formula; symmetry; case; method; remark; energy of defect formation with the Fermi level at the gap centre [eV]
MgCdTe2; Pmc21; Cd on Mg's site, in the growth that favours it most; r²SCAN+rVV10 with HSE06 band edges; -; 0.01
Y₃BiO₃; C2/m; Cl-on-O substitution (Cl(O)), site 4i at 0.06 0 0.19, in the growth that favours it most; r²SCAN with HSE06 band edges; -; 1.29
Cu₃PSe₄; I4̄2m; Mg-on-Cu substitution (Mg(Cu)), site 2a at 0 0 0, in the growth that favours it most; r²SCAN with HSE06 band edges; further charges may be stable; 0.95
ε-InSe; P6̄m2; vacant Se site (Vac(Se)), site 2i at 2/3 1/3 0.16, in the growth that favours it most; r²SCAN+rVV10 with HSE06 band edges; -; 1.29
Cu₂GaAlO₄; P3̄m1; Ga-on-Al antisite (Ga(Al)), in the growth that favours it most; r²SCAN with HSE06 band edges; -; 0.06
ScAlCO; P6₃mc; C-on-O antisite (C(O)), in the growth that favours it most; r²SCAN with HSE06 band edges; further charges may be stable; 2.54
chalcopyrite AgGaS₂; I4̄2d; Eu-on-Ag substitution (Eu(Ag)), in the growth that favours it most; r²SCAN with HSE06 band edges; further charges may be stable; 1.21
Sc₃In₃ZrSe₈; R3̄m; Ni-on-Zr substitution (Ni(Zr)), in the growth that favours it most; r²SCAN+rVV10 with HSE06 band edges; further charges may be stable; 1.87